Simulation summary

compound & space group & method & energy of Pb²⁺'s A band in absorption [eV] \\
\hline
BaSiO3 & P212121 & r2SCAN with spin-orbit coupling, ΔSCF scaled to measurement & 4.75 \\